| compound | space group | functional | remark | magnetic moment per formula unit [μB] |
|---|---|---|---|---|
| Ni3Fe | Fm-3m | r2SCAN+rVV10 | another spin order may be lower | 4.88 |
| Hg3ILiS3 | R3m | r2SCAN meta-GGA | - | 0.00 |
| antifluorite Rb2Te | - | r2SCAN+rVV10 | - | 0.00 |
| CoGaZr | Pnma | DFT (PBE) | - | 0.00 |
| KNiO4Sn | Pnma | r2SCAN meta-GGA | - | 0.00 |
| Ge2HfO6 | P42/mnm | r2SCAN meta-GGA | - | 0.00 |
| FeNbSe3 | P21/m | r2SCAN+rVV10 | - | 0.00 |
| Se4Y2Zn | Cmcm | r2SCAN+rVV10 | - | 0.00 |
| C5Co3Zr3 | P63/mmc | DFT (PBE) | - | 0.00 |
| BiPO4 | P31m | r2SCAN meta-GGA | - | 0.00 |
| Cl18ScTi8 | P1 | r2SCAN+U+rVV10 | - | 0.00 |
| NiPtGe2 | P21/m | r2SCAN meta-GGA | - | 0.00 |
| Rh3NiGa2 | Cmmm | DFT (PBEsol) | another spin order may be lower | 0.96 |
| ScTaGe | P4/nmm | r2SCAN meta-GGA | - | 0.57 |
| Hf3B5C | P-62m | r2SCAN meta-GGA | - | 0.00 |
| LuPo2Tl | P63/mmc | r2SCAN+rVV10 | - | 0.00 |
| Ag2IrNbS4 | R3m | r2SCAN meta-GGA | - | 0.00 |
| NiO18V6Zn2 | P-1 | r2SCAN meta-GGA | another spin order may be lower | 2.00 |
| Ga4Pt | Im-3m | r2SCAN meta-GGA | - | 0.00 |
| Al3Fe2 | I4/mmm | r2SCAN meta-GGA | - | 0.00 |
| HgO2Si | Fd-3m | HSE06 hybrid DFT | - | 0.00 |
| C4TiV5 | C2/m | DFT (PBEsol) | - | 0.00 |
| Sb3Sn | R3m | r2SCAN+rVV10 | - | 0.00 |
| post-perovskite GeMnO3 | - | DFT (PBEsol) | not the ground state | 5.0 |
| CdFe4P4S | I4/mmm | r2SCAN meta-GGA | another spin order may be lower | 8.47 |
| AlMo4S8 | F-43m | DFT (PBEsol) | - | 0.51 |
| FeO4V | C2221 | r2SCAN+U | - | 0.00 |
| K2Mg5Pb3 | I4/mmm | r2SCAN meta-GGA | - | 0.00 |
| Au4CsKRb2 | P4/mmm | DFT (PBE) | - | 0.00 |
| Br2MgO6 | Fdd2 | r2SCAN meta-GGA | - | 0.00 |
| RbSnI3 | Pnma | r2SCAN meta-GGA | - | 0.00 |
| Li5LuNd4S8Se2 | R-3m | r2SCAN meta-GGA | 4f moments left out | 0.00 |